DFT results

When PbSe (R-3m, no. 166) is calculated with rev-vdW-DF2, the barrier to sliding, at the harder gap if there are two is 4.89 meV/Å².